Computed values

r2SCAN meta-GGA predicts that B-type dieuropium trioxide has a rms displacement along one axis at 298 K (Eu) of 0.077 Å and a rms displacement along one axis at 298 K (O) of 0.100 Å.

r2SCAN meta-GGA gives Al3RuSc2 (P6_3/mmc) a rms displacement along one axis at 298 K (Sc) of 0.081 Å, a rms displacement along one axis at 298 K (Ru) of 0.073 Å and a rms displacement along one axis at 298 K (Al) of 0.074 Å.

r2SCAN+rVV10 predicts that TiCa3Sr3S8 (R-3m) has a rms displacement along one axis at 298 K (Sr) of 0.093 Å, a rms displacement along one axis at 298 K (Ca) of 0.094 Å, a rms displacement along one axis at 298 K (Ti) of 0.094 Å and a rms displacement along one axis at 298 K (S) of 0.090 Å.

r2SCAN meta-GGA gives Y-123 (yttrium barium cuprate) a rms displacement along one axis at 298 K (Ba) of 0.078 Å, a rms displacement along one axis at 298 K (Y) of 0.068 Å, a rms displacement along one axis at 298 K (Cu) of 0.073 Å and a rms displacement along one axis at 298 K (O) of 0.093 Å.

r2SCAN meta-GGA gives CaCr2Se4 (P2/m) a rms displacement along one axis at 298 K (Ca) of 0.102 Å, a rms displacement along one axis at 298 K (Cr) of 0.081 Å and a rms displacement along one axis at 298 K (Se) of 0.087 Å.

r2SCAN+rVV10 predicts that Au3Rb2FrSb2 (R-3m) has a rms displacement along one axis at 298 K (Fr) of 0.172 Å, a rms displacement along one axis at 298 K (Rb) of 0.160 Å, a rms displacement along one axis at 298 K (Au) of 0.184 Å and a rms displacement along one axis at 298 K (Sb) of 0.148 Å.

r2SCAN meta-GGA gives MgGa2TeO6 (C2/c) a rms displacement along one axis at 298 K (Mg) of 0.082 Å, a rms displacement along one axis at 298 K (Ga) of 0.073 Å, a rms displacement along one axis at 298 K (Te) of 0.068 Å and a rms displacement along one axis at 298 K (O) of 0.086 Å.

r2SCAN meta-GGA predicts that Pt3Mg2O8 (C2/m) has a rms displacement along one axis at 298 K (Mg) of 0.080 Å, a rms displacement along one axis at 298 K (Pt) of 0.059 Å and a rms displacement along one axis at 298 K (O) of 0.077 Å.

r2SCAN meta-GGA gives Zn2MgTeO6 (C2/c) a rms displacement along one axis at 298 K (Mg) of 0.090 Å, a rms displacement along one axis at 298 K (Zn) of 0.092 Å, a rms displacement along one axis at 298 K (Te) of 0.067 Å and a rms displacement along one axis at 298 K (O) of 0.091 Å.

r2SCAN meta-GGA gives Cu2YO4 (I4_1/a) a rms displacement along one axis at 298 K (Y) of 0.064 Å, a rms displacement along one axis at 298 K (Cu) of 0.065 Å and a rms displacement along one axis at 298 K (O) of 0.074 Å.

r2SCAN meta-GGA predicts that TmBi2O4Cl (P4/mmm) has a rms displacement along one axis at 298 K (Tm) of 0.075 Å, a rms displacement along one axis at 298 K (Bi) of 0.073 Å, a rms displacement along one axis at 298 K (O) of 0.083 Å and a rms displacement along one axis at 298 K (Cl) of 0.128 Å.

r2SCAN+rVV10 predicts that AlGa2Te3 (C2/m) has a rms displacement along one axis at 298 K (Ga) of 0.128 Å, a rms displacement along one axis at 298 K (Al) of 0.123 Å and a rms displacement along one axis at 298 K (Te) of 0.124 Å.

r2SCAN+rVV10 gives K2GeSe3 (P-1) a rms displacement along one axis at 298 K (K) of 0.180 Å, a rms displacement along one axis at 298 K (Ge) of 0.134 Å and a rms displacement along one axis at 298 K (Se) of 0.159 Å.

r2SCAN+rVV10 predicts that InPbBr3 (P2_1/m) has a rms displacement along one axis at 298 K (Pb) of 0.165 Å, a rms displacement along one axis at 298 K (In) of 0.219 Å and a rms displacement along one axis at 298 K (Br) of 0.188 Å.

r2SCAN meta-GGA gives K3EuP2O8 (P2_1/m) a rms displacement along one axis at 298 K (K) of 0.117 Å, a rms displacement along one axis at 298 K (Eu) of 0.081 Å, a rms displacement along one axis at 298 K (P) of 0.079 Å and a rms displacement along one axis at 298 K (O) of 0.114 Å.

r2SCAN meta-GGA predicts that Rh6MgAs4 (P-6m2) has a rms displacement along one axis at 298 K (Mg) of 0.126 Å, a rms displacement along one axis at 298 K (Rh) of 0.078 Å and a rms displacement along one axis at 298 K (As) of 0.070 Å.

r2SCAN meta-GGA gives Ru3Mo (Pmm2) a rms displacement along one axis at 298 K (Mo) of 0.056 Å and a rms displacement along one axis at 298 K (Ru) of 0.054 Å.

r2SCAN meta-GGA predicts that ordered Mg0.5Hg0.5O (C2/c) has a rms displacement along one axis at 298 K (Mg) of 0.081 Å, a rms displacement along one axis at 298 K (Hg) of 0.082 Å and a rms displacement along one axis at 298 K (O) of 0.085 Å.

r2SCAN meta-GGA gives GaPtLi2 (F-43m) a rms displacement along one axis at 298 K (Li) of 0.121 Å, a rms displacement along one axis at 298 K (Pt) of 0.090 Å and a rms displacement along one axis at 298 K (Ga) of 0.093 Å.

r2SCAN+rVV10 predicts that Pt2CuF12 (P-1) has a rms displacement along one axis at 298 K (Cu) of 0.088 Å, a rms displacement along one axis at 298 K (Pt) of 0.088 Å and a rms displacement along one axis at 298 K (F) of 0.121 Å.

r2SCAN meta-GGA gives Sn2TiCa2O8 (C2/m) a rms displacement along one axis at 298 K (Ca) of 0.081 Å, a rms displacement along one axis at 298 K (Ti) of 0.079 Å, a rms displacement along one axis at 298 K (Sn) of 0.068 Å and a rms displacement along one axis at 298 K (O) of 0.081 Å.

r2SCAN meta-GGA predicts that cuspidine-type Ga2Gd4O9 has a rms displacement along one axis at 298 K (Gd) of 0.071 Å, a rms displacement along one axis at 298 K (Ga) of 0.068 Å and a rms displacement along one axis at 298 K (O) of 0.087 Å.

r2SCAN+rVV10 predicts that Ba3As2P (P-62m) has a rms displacement along one axis at 298 K (Ba) of 0.107 Å, a rms displacement along one axis at 298 K (As) of 0.113 Å and a rms displacement along one axis at 298 K (P) of 0.115 Å.

r2SCAN meta-GGA predicts that ZnAsF7 (Imma) has a rms displacement along one axis at 298 K (Zn) of 0.121 Å, a rms displacement along one axis at 298 K (As) of 0.128 Å and a rms displacement along one axis at 298 K (F) of 0.166 Å.